Simulation summary

## C<sub>26</sub>H<sub>36</sub>MnN<sub>2</sub>O<sub>14</sub> in P-1
r²SCAN+rVV10 results
electrons per atom (filled shells, C 2p): 2.6
band centre from the valence band top (filled shells, C 2p): -6.05 eV
electrons per atom (filled shells, O 2p): 4.8
band centre from the valence band top (filled shells, O 2p): -5.43 eV

## Hf2MnCo6 in Fmmm
r2SCAN results
electrons per atom (filled shells, Hf 5d): 3.2
band centre from the Fermi level (filled shells, Hf 5d): -2.68 eV
electrons per atom (filled shells, Mn 3d): 5.8
band centre from the Fermi level (filled shells, Mn 3d): -2.45 eV
electrons per atom (filled shells, Co 3d): 7.8
band centre from the Fermi level (filled shells, Co 3d): -2.64 eV

## KPH4 in Cmcm
r2SCAN results
electrons per atom (filled shells, K 3p): 6.0
band centre from the valence band top (filled shells, K 3p): -14.45 eV
electrons per atom (filled shells, P 3p): 4.1
band centre from the valence band top (filled shells, P 3p): -2.50 eV
electrons per atom (filled shells, H 1s): 1.0
band centre from the valence band top (filled shells, H 1s): -6.92 eV

## KO<sub>4</sub>RbTe in Ama2
r2SCAN results
electrons per atom (filled shells, Te 5p): 1.4
band centre from the valence band top (filled shells, Te 5p): -3.51 eV
electrons per atom (filled shells, O 2p): 5.0
band centre from the valence band top (filled shells, O 2p): -1.21 eV